Computed values

CaMn3(P2O7)2 in P21/c was studied in r²SCAN+U shifted to the HSE06 gap, where its direct absorption onset at α = 1 μm⁻¹ equals 6.09 eV, its calculated E_onset − Eg equals 0.82 eV, its direct absorption onset at α = 10 μm⁻¹ equals 7.88 eV, its absorption coefficient at 589 nm from direct transitions equals 0.00 per μm and its ideal solar conversion efficiency of a 0.5 micron thick PV cell without phonon-assisted absorption equals 0.0 %.

Within r²SCAN+rVV10, monoclinic TaC10N2H10Cl4 in C2/m, No. 12 is found to have an electron band mass of 12.00 mₑ.

Within PBEsol, a (010) thin film of WIrCo2 (~9 Å thick ({10-10} of the parent hexagonal lattice), outermost Ir replaced by Ni) is found to have a calculated band gap Eg of 0.00 eV.

119Sn Mössbauer spectroscopy of Sc2SnC MAX phase was studied in r²SCAN, where its isomeric shift of Sn referred to CaSnO3 or SnO2 equals 2.22 mm/s, its QS(Sn) equals 3.07 mm/s, its electric field gradient Vzz at Sn equals -37.1 ×10²¹ V/m² and its electric field gradient asymmetry η at the tin nucleus equals 0.00.